First-principles data

At the r²SCAN level, trigonal BaMgIrO6 [P312, no. 149] shows a distance to the convex hull of 162 meV per atom, a cohesive energy of the solid of 4.73 eV per atom, a calculated density of 5.55 g/cm³ and a DFT+SOC formation energy of -1.638 eV per atom.
According to LDA, alpha-sodium monouranate (applied [010]–[100] shear of +3%) has a hole effective mass (harmonic mean over directions) of 3.539 mₑ, a strain energy of 1.094 meV per atom and a shear stress σ_s of 0.899 GPa.
According to r2SCAN+rVV10, tetragonal AgIn3Sb2Se2 [P-4m2, no. 115] (remark: without scattering by electrons) has a BTE-calculated LTC along the a axis at 300 K using r2SCAN of 1.84 W/m·K, a component of the lattice thermal conductivity tensor along b at 300 K (DFT-r2SCAN, BTE) of 1.84 W/m·K, a lattice thermal conductivity along [001] at 300 K obtained by solving the BTE with r2SCAN force constants of 0.73 W/m·K, a directionally averaged lattice thermal conductivity κ_l at 300 K for a monoisotopic composition (Peierls–Boltzmann equation, r2SCAN) of 1.47 W/m·K and a r2SCAN Boltzmann-transport lattice thermal conductivity κ_l along the best-conducting direction at 300 K of 1.84 W/m·K.
According to r²SCAN, rhombohedral Ca4ZrNb3N8 [R-3m, no. 166] has a ħω_p (intraband, unscreened) of 4.27 eV, a minimum unscreened plasma energy over polarizations of 3.41 eV, a lowest plasmon frequency of 1.62 eV, an optical transparency window width ΔE above the plasmon of 0.00 eV, a solar absorptance α_s (opaque) of 57 % and a daylight transmittance of a 10 nm film of 67 %.